First-principles data

| crystal | symmetry | theory | mass of the holes' large polaron [mₑ] |
|---|---|---|---|
| KScSeS | R-3m | r2SCAN+rVV10, with polar phonons by Feynman's polaron | 0.932 |
| CsYTe2 | R-3m | r2SCAN+rVV10, with polar phonons by Feynman's polaron | 0.628 |